Computed values

* YNiAl4Ge2 (R-3m, rhombohedral): r2SCAN resistivity at 300 K (a) 13 μΩ cm, resistivity at 300 K (c) 25 μΩ cm
* Rh3Ga5 (001) surface (P-1, triclinic), outermost layer a half-occupied layer of Ga, subsurface RhGa: r2SCAN work function 4.58 eV
* RbK2(CO3)2 (R-3m, rhombohedral): r2SCAN mean Bader charge (Rb) 0.90 e, mean Bader charge (K) 0.88 e, mean Bader charge (C) 2.38 e, mean Bader charge (O) -1.24 e
* AuAlSe2O8 (C2/m, monoclinic): r2SCAN energy of formation -1.05 eV per atom
* TiFeIrIn (F-43m, cubic): r2SCAN density 11.1 g/cm³
* PtP2O7 (P-1): r2SCAN distance to the next valence band 0.20 eV
* Y6IrSe5 (C2/m, monoclinic): r2SCAN states at the Fermi level 0.58 per eV per atom
* Ti3GaCN (P-3m1, trigonal): r2SCAN mean Bader charge (Ti) 1.59 e, mean Bader charge (Ga) -0.97 e, mean Bader charge (C) -1.95 e, mean Bader charge (N) -1.87 e